Simulation summary

DFT (r2SCAN) run on MgBeSnPbAs₄ in P1, #1 (remark: doubtful: it includes the strain energy of another functional's geometry) finished: relative energy E_rel (reference: I4̄ ordering) = -6.133 meV atom⁻¹